r2SCAN meta-GGA run on L12 Ni3Mn (space group #221), (111)-oriented surface finished: non-dissociative H2O adsorption energy with the r2SCAN functional = -0.48 eV